First-principles data

BaLa3Cr3TiO12 [Pmmm] by r²SCAN+U => E(VB) − E(VB−1) in the spin channel of the valence-band maximum 0.00 eV
Na$_{2}$AgTcF$_{8}$ [Cmmm, no. 65] by r2SCAN => E(VB) − E(VB−1) in the spin channel of the valence-band maximum 0.00 eV
Li$_{3}$Mg$_{2}$OsO$_{6}$ [C2/m, no. 12] by r2SCAN => E(VB) − E(VB−1) in the spin channel of the valence-band maximum 0.18 eV
BaSr2RhO6 [P21/c] by r2SCAN => E(VB) − E(VB−1) in the spin channel of the valence-band maximum 0.00 eV
Ni4TiGeO8 [F-43m] by r²SCAN+U => E(VB) − E(VB−1) in the spin channel of the valence-band maximum 0.00 eV
La$_{18}$Ni$_{12}$O$_{41}$ [Cm, no. 8] by r²SCAN+U => E(VB) − E(VB−1) in the spin channel of the valence-band maximum 0.00 eV
Cs₂WBr₄F₂ [No. 12] by r²SCAN+U+rVV10 => E(VB) − E(VB−1) in the spin channel of the valence-band maximum 0.49 eV
MnCrO4 [C2/m] by r²SCAN+U => E(VB) − E(VB−1) in the spin channel of the valence-band maximum 0.07 eV
Gd$_{2}$SiCl$_{2}$ [P$\bar{3}$m1, no. 164] by r²SCAN+rVV10 => E(VB) − E(VB−1) in the spin channel of the valence-band maximum 0.00 eV